Simulation summary

Task: estimate the derived from HSE06, and from the Bethe-Salpeter equation (on r²SCAN's bands, from G0W0's gap), with any spin-orbit correction result for NaTeO3 (space group R3) (gap: G0W0).
Answer: photon energy of the first bright exciton, with its try's spin-orbit shift 2.42 eV

Q: What does r²SCAN with HSE06 band edges give for a native Ge interstitial (Geᵢ) in wurtzite-derived CdGeN₂ (remark: further charges may be stable)?
A: The transition level above valence band (+2/+1) is 2.19 eV and the transition level below conduction band (+2/+1) is 0.08 eV.

Q: What does r²SCAN give for a configurationally random alloy of Zn₀.₇₅Cr₀.₂₅Pt₃ (space group Pm3̄m)?
A: The mean sizes of spin moments in atomic spheres (Cr) is 3.00 μB.

Q: What does r²SCAN with the gap of HSE06, with independent particles give for rhombohedral Ni₅Co₅TiZr₄Sc₅As₁₀ (space group R3m) (gap: HSE06, wavelength: 365, period: 100, width: 27, height: 150)?
A: The film's refractive index n at 365 nm is 4.04 and the film's extinction coefficient k at 365 nm is 2.45.